Computed values

1. SrMg(SO4)2 (R-3, rhombohedral): r²SCAN one-dimensional rms displacement of Sr atoms at 298 K 0.107 angstrom, one-dimensional rms displacement of Mg atoms at 298 K 0.085 angstrom, one-dimensional rms displacement of S atoms at 298 K 0.075 angstrom, one-dimensional rms displacement of O atoms at 298 K 0.099 angstrom